PdPtS2 [P-3m1] by MACE-MPA-0 (machine-learned potential) -> unit cell volume 67.59 Å³, number of atoms in the cell 4
Si2C3 [Imm2] by GFN1-xTB (tight binding) -> unit-cell volume (20 atoms) 209.4 Å³
In2Al2PSb3 [Pmm2] by MS1 -> cell volume V (8 atoms) 238.0 Å³
Ti2SiGe3 [P3m1] by DFT-r2SCAN -> conventional cell volume 142.3 Å³, number of formula units Z 1
ZnTiF6 [R-3] by DFT-r2SCAN -> unit cell volume (hexagonal axes) 310.1 Å³, number of formula units Z 3
Li3Al6O8 [P-3m1] by DFT-r2SCAN -> volume of the unit cell 152.8 Å³, number of atoms in the cell 17
Cs4Sr4AsPBi2 [I4mm] by DFT-r2SCAN -> volume of the conventional unit cell (24 atoms) 1087 Å³
BeTiIrAl [F-43m] by DFT-HSE06 -> unit cell volume 210.2 Å³, number of atoms in the cell 16